At the r2SCAN level, Sr2CuTeO6 (I4/m) (T = 300 K) shows a median heat-carrier MFP of 11 nm, a median velocity of the phonons responsible for heat conduction of 2.6 km s⁻¹ and a median lifetime of heat-carrying phonons of 4.1 ps.
According to r²SCAN+U, ZnNi9O10 (P-1) (T = 600 K) has a median heat-carrier MFP of 35 nm, a median velocity of the phonons responsible for heat conduction of 3.6 km s⁻¹ and a median lifetime of heat-carrying phonons of 8.4 ps.
At the r2SCAN level, Ca3Al2P4 (C2/c) (T = 600 K) shows a median heat-carrier MFP of 8.8 nm, a median velocity of the phonons responsible for heat conduction of 3.5 km s⁻¹ and a median lifetime of heat-carrying phonons of 2.3 ps.
According to r²SCAN+rVV10, CsYbS2 (R-3m) (T = 300 K) has a median heat-carrier MFP of 32 nm, a median velocity of the phonons responsible for heat conduction of 1.6 km s⁻¹ and a median lifetime of heat-carrying phonons of 18 ps.
At the r²SCAN+U+rVV10 level, MoOF3 (Cm) (T = 300 K) shows a median heat-carrier MFP of 10 nm, a median velocity of the phonons responsible for heat conduction of 3.1 km s⁻¹ and a median lifetime of heat-carrying phonons of 3.0 ps.
At the r²SCAN+rVV10 level, Cu2HgSnTe4 (I-42m) (T = 300 K) shows a median heat-carrier MFP of 74 nm, a median velocity of the phonons responsible for heat conduction of 1.6 km s⁻¹ and a median lifetime of heat-carrying phonons of 41 ps.
According to r2SCAN, BaLu2O4 (Fd-3m) (T = 600 K) has a median heat-carrier MFP of 39 nm, a median velocity of the phonons responsible for heat conduction of 2.3 km s⁻¹ and a median lifetime of heat-carrying phonons of 13 ps.
At the r2SCAN level, SrPtRuO6 (P312) (T = 600 K) shows a median heat-carrier MFP of 9.3 nm, a median velocity of the phonons responsible for heat conduction of 2.4 km s⁻¹ and a median lifetime of heat-carrying phonons of 4.3 ps.
According to r²SCAN+rVV10, BaMg2BiSb (P3m1) (at 300 K) has a median heat-carrier MFP of 45 nm, a median velocity of the phonons responsible for heat conduction of 1.6 km s⁻¹ and a median lifetime of heat-carrying phonons of 28 ps.
At the r2SCAN level, Li2EuGeS4 (I-42m) (T = 300 K) shows a median heat-carrier MFP of 19 nm, a median velocity of the phonons responsible for heat conduction of 2.3 km s⁻¹ and a median lifetime of heat-carrying phonons of 7.2 ps.
At the r2SCAN level, ScNbCo2Bi2 (Pmn2_1) (T = 600 K) shows a median heat-carrier MFP of 32 nm, a median velocity of the phonons responsible for heat conduction of 2.3 km s⁻¹ and a median lifetime of heat-carrying phonons of 12 ps.
According to r²SCAN+rVV10, K3AcBi2S6 (C2/m) (T = 300 K) has a median heat-carrier MFP of 18 nm, a median velocity of the phonons responsible for heat conduction of 1.9 km s⁻¹ and a median lifetime of heat-carrying phonons of 8.8 ps.
According to r²SCAN+U, MgFeInO4 (Imma) (T = 300 K) has a median heat-carrier MFP of 150 nm, a median velocity of the phonons responsible for heat conduction of 3.6 km s⁻¹ and a median lifetime of heat-carrying phonons of 37 ps.
At the r2SCAN level, 51R-SiC (T = 300 K) shows a median heat-carrier MFP of 740 nm, a median velocity of the phonons responsible for heat conduction of 6.9 km s⁻¹ and a median lifetime of heat-carrying phonons of 110 ps.
At the r2SCAN level, KHC3O2 (P2_1/c) (T = 300 K) shows a median heat-carrier MFP of 7.1 nm, a median velocity of the phonons responsible for heat conduction of 2.0 km s⁻¹ and a median lifetime of heat-carrying phonons of 3.1 ps.
At the r2SCAN level, Ba3Zn5In2O11 (F-43m) (T = 600 K) shows a median heat-carrier MFP of 32 nm, a median velocity of the phonons responsible for heat conduction of 2.4 km s⁻¹ and a median lifetime of heat-carrying phonons of 9.0 ps.
At the r²SCAN+U level, Ca2FeTaO6 (P2_1/c) (T = 300 K) shows a median heat-carrier MFP of 31 nm, a median velocity of the phonons responsible for heat conduction of 3.3 km s⁻¹ and a median lifetime of heat-carrying phonons of 7.6 ps.
According to r²SCAN+U, TiTaO4 (I41md) (at 600 K) has a median heat-carrier MFP of 21 nm, a median velocity of the phonons responsible for heat conduction of 3.0 km s⁻¹ and a median lifetime of heat-carrying phonons of 5.7 ps.
At the r2SCAN level, AgMnSnS4 (Imma) (at 300 K) shows a median heat-carrier MFP of 42 nm, a median velocity of the phonons responsible for heat conduction of 2.1 km s⁻¹ and a median lifetime of heat-carrying phonons of 15 ps.
According to r2SCAN, Th2N2Se (P-3m1) (T = 300 K) has a median heat-carrier MFP of 59 nm, a median velocity of the phonons responsible for heat conduction of 2.1 km s⁻¹ and a median lifetime of heat-carrying phonons of 29 ps.
According to r²SCAN+U, CoIn2GeO6 (R3) (T = 600 K) has a median heat-carrier MFP of 31 nm, a median velocity of the phonons responsible for heat conduction of 3.1 km s⁻¹ and a median lifetime of heat-carrying phonons of 7.9 ps.
According to r2SCAN, Zr2Pd2GaBi (I-42d) (T = 300 K) has a median heat-carrier MFP of 89 nm, a median velocity of the phonons responsible for heat conduction of 2.3 km s⁻¹ and a median lifetime of heat-carrying phonons of 28 ps.
At the r2SCAN level, Zn4MnSe4S (Imm2) (T = 300 K) shows a median heat-carrier MFP of 210 nm, a median velocity of the phonons responsible for heat conduction of 2.3 km s⁻¹ and a median lifetime of heat-carrying phonons of 83 ps.
At the r2SCAN level, L12 FePd3 (T = 300 K) shows a median heat-carrier MFP of 7.4 nm, a median velocity of the phonons responsible for heat conduction of 2.4 km s⁻¹ and a median lifetime of heat-carrying phonons of 2.9 ps.